Computed values

YxLa1−xCoO3 (x = 0.25) (Pnma, #62), substitutionally disordered alloy | r²SCAN+U | mixing energy 18.6 meV/atom | interaction parameter 0.497 eV per shared site | net spin moment 0.00 μB/atom | density 6.60 g/cm³ | volume above Vegard's law 2.2 %
Ca2Ga0.714Al1.286O5 (Ima2, #46), substitutionally disordered alloy | DFT-r2SCAN | mixing energy 1.7 meV/atom | interaction parameter 0.034 eV per shared site | density 3.90 g/cm³ | volume above Vegard's law 0.0 %
TaxSc1−xB2 (x = 0.25) (P6/mmm, #191), substitutionally disordered alloy | DFT-r2SCAN | mixing energy -91.1 meV/atom | interaction parameter -1.457 eV per shared site | density 5.76 g/cm³ | volume above Vegard's law -1.4 %
DyCoxRu1−xSi (x = 0.75) (Pnma, #62), substitutionally disordered alloy | DFT-r2SCAN | mixing energy 5.3 meV/atom | interaction parameter 0.084 eV per shared site | density 8.57 g/cm³ | volume above Vegard's law 0.0 %
SrxLa1−xAl4 (x = 0.75) (I4/mmm, #139), substitutionally disordered alloy | DFT-r2SCAN | mixing energy 1.9 meV/atom | interaction parameter 0.051 eV per shared site | density 3.15 g/cm³ | volume above Vegard's law -0.1 %
BixSc1−xFeO3 (x = 0.25) (R3c, #161), substitutionally disordered alloy | r²SCAN+U | mixing energy 32.6 meV/atom | interaction parameter 0.869 eV per shared site | net spin moment 0.00 μB/atom | density 5.59 g/cm³ | volume above Vegard's law -0.1 %
Y2Mo0.25Ti1.75O7 (Fd-3m, #227), substitutionally disordered alloy | r²SCAN+U | mixing energy 2.3 meV/atom | interaction parameter 0.118 eV per shared site | net spin moment 0.05 μB/atom | density 5.08 g/cm³ | volume above Vegard's law 0.0 %
Zn0.625Mg0.375GeP2 (I-42d), random alloy | DFT-r2SCAN | mixing energy 10.6 meV/atom | interaction parameter 0.181 eV per shared site | density 3.70 g/cm³ | volume above Vegard's law 0.0 %
Cu3AsS2Se2 (I-42m), random alloy | DFT-r2SCAN | mixing energy 6.8 meV/atom | interaction parameter 0.054 eV per shared site | density 5.13 g/cm³ | volume above Vegard's law 0.0 %
AlxY1−xB2 (x = 0.25) (P6/mmm, #191), substitutionally disordered alloy | DFT-r2SCAN | mixing energy 32.3 meV/atom | interaction parameter 0.517 eV per shared site | density 4.55 g/cm³ | volume above Vegard's law 3.8 %
ZnxCd1−xTe (x = 0.375) (P63mc, #186), substitutionally disordered alloy | r²SCAN+rVV10 | mixing energy 9.4 meV/atom | interaction parameter 0.081 eV per shared site | density 5.76 g/cm³ | volume above Vegard's law -0.2 %
Cr1.25V3.75Si3 (I4/mcm, #140), substitutionally disordered alloy | DFT-r2SCAN | mixing energy 0.1 meV/atom | interaction parameter 0.001 eV per shared site | density 5.55 g/cm³ | volume above Vegard's law 0.5 %
GaxAs1−xP (x = 0.933) (F-43m, #216), substitutionally disordered alloy | DFT-r2SCAN | mixing energy 20.3 meV/atom | interaction parameter 0.652 eV per shared site | density 4.11 g/cm³ | volume above Vegard's law -0.4 %
La2NiPt0.75Mn0.25O6 (P21/c, #14), substitutionally disordered alloy | r²SCAN+U | mixing energy 3.8 meV/atom | interaction parameter 0.200 eV per shared site | net spin moment 0.28 μB/atom | density 8.00 g/cm³ | volume above Vegard's law 0.1 %
SrMoxFe1−xO3 (x = 0.75) (P4/mmm, #123), substitutionally disordered alloy | r²SCAN+U | mixing energy -77.5 meV/atom | interaction parameter -2.067 eV per shared site | density 5.84 g/cm³ | volume above Vegard's law 0.8 %
GaxAl1−xSb (x = 0.889) (F-43m, #216), substitutionally disordered alloy | r²SCAN+rVV10 | mixing energy 1.4 meV/atom | interaction parameter 0.029 eV per shared site | density 5.43 g/cm³ | volume above Vegard's law 0.0 %
CaxY1−xVO3 (x = 0.5) (Pnma, #62), substitutionally disordered alloy | r²SCAN+U | mixing energy -4.1 meV/atom | interaction parameter -0.082 eV per shared site | net spin moment 0.30 μB/atom | density 4.93 g/cm³ | volume above Vegard's law -0.2 %
NixCu1−xWO4 (x = 0.5) (P2/c, #13), substitutionally disordered alloy | r²SCAN+U | mixing energy 9.0 meV/atom | interaction parameter 0.216 eV per shared site | net spin moment 0.00 μB/atom | density 7.90 g/cm³ | volume above Vegard's law -1.0 %
In0.75Bi0.25N (P63mc), random alloy | DFT-r2SCAN (remark: The cell didn't keep the structure that is given, since its atoms moved up to 1.4 Å from their sites, so its values are those of a distorted form) | mixing energy 59.3 meV/atom | interaction parameter 0.633 eV per shared site | density 7.61 g/cm³ | volume above Vegard's law -0.7 %
MoxW1−xS2 (x = 0.487) (R3m, #160), substitutionally disordered alloy | r²SCAN+rVV10 | mixing energy -1.6 meV/atom | interaction parameter -0.020 eV per shared site | density 6.28 g/cm³ | volume above Vegard's law 0.1 %
GeTe0.756Se0.244 (R3m), random alloy | r²SCAN+rVV10 | mixing energy 8.3 meV/atom | interaction parameter 0.090 eV per shared site | density 5.95 g/cm³ | volume above Vegard's law 0.7 %
V5SSe3 (I4/m, #87), substitutionally disordered alloy | DFT-r2SCAN (remark: The cell didn't keep the structure that is given, since the atoms of one kind of site moved 0.16 Å together, so its values are those of a distorted form) | mixing energy 8.8 meV/atom | interaction parameter 0.105 eV per shared site | net spin moment 0.00 μB/atom | density 5.41 g/cm³ | volume above Vegard's law 2.4 %
NiTixMn1−xO3 (x = 0.75) (R-3, #148), substitutionally disordered alloy | r²SCAN+U | mixing energy 8.7 meV/atom | interaction parameter 0.231 eV per shared site | net spin moment 0.25 μB/atom | density 5.21 g/cm³ | volume above Vegard's law 0.0 %
Mn3Ni0.5Cu0.5N (Pm-3m, #221), substitutionally disordered alloy | DFT-r2SCAN | mixing energy -7.6 meV/atom | interaction parameter -0.152 eV per shared site | net spin moment 0.00 μB/atom | density 6.71 g/cm³ | volume above Vegard's law -0.5 %
AgAlxGa1−xSe2 (x = 0.375) (I-42d, #122), substitutionally disordered alloy | DFT-r2SCAN | mixing energy 0.8 meV/atom | interaction parameter 0.013 eV per shared site | density 5.35 g/cm³ | volume above Vegard's law 0.0 %
Y0.25Gd1.75O3 (Ia-3), random alloy | DFT-r2SCAN | mixing energy 0.5 meV/atom | interaction parameter 0.011 eV per shared site | net spin moment 0.00 μB/atom | density 7.33 g/cm³ | volume above Vegard's law 0.0 %
SrAgRhGe2 (I4/mmm, #139), substitutionally disordered alloy | DFT-r2SCAN | mixing energy 74.1 meV/atom | interaction parameter 0.741 eV per shared site | density 7.28 g/cm³ | volume above Vegard's law -0.2 %
(GdxY1−x)2WO6 (x = 0.125) (P212121, #19), substitutionally disordered alloy | DFT-r2SCAN | mixing energy 0.4 meV/atom | interaction parameter 0.018 eV per shared site | net spin moment 0.00 μB/atom | density 6.71 g/cm³ | volume above Vegard's law 0.0 %
Cu2Hg0.75Fe0.25SiS4 (Pmn21), random alloy | DFT-r2SCAN | mixing energy 2.8 meV/atom | interaction parameter 0.121 eV per shared site | net spin moment 0.00 μB/atom | density 4.92 g/cm³ | volume above Vegard's law 0.0 %
AgGaS0.5Se1.5 (I-42d), random alloy | DFT-r2SCAN | mixing energy 3.8 meV/atom | interaction parameter 0.040 eV per shared site | density 5.40 g/cm³ | volume above Vegard's law -0.1 %
Mo0.762Nb0.238Si2 (P6222), random alloy | DFT-r2SCAN | mixing energy 6.3 meV/atom | interaction parameter 0.105 eV per shared site | density 6.17 g/cm³ | volume above Vegard's law -0.1 %
Cu2Hg0.5Co0.5SnS4 (I-42m), random alloy | DFT-r2SCAN | mixing energy 5.2 meV/atom | interaction parameter 0.167 eV per shared site | net spin moment 0.00 μB/atom | density 5.15 g/cm³ | volume above Vegard's law -0.1 %